Computed values

r2SCAN run on monoclinic NaCO₂Cl (C2/m, no. 12) finished: principal component of the electric field gradient at the oxygen site = 7.57 ×10²¹ V/m², quadrupole asymmetry parameter for oxygen = 0.03, magnitude of C_Q(O) = 4.68 MHz, max. NQR freq. (O) = 1.40 MHz, principal component of the electric field gradient at the chlorine site = -1.27 ×10²¹ V/m², quadrupole asymmetry parameter for chlorine = 0.21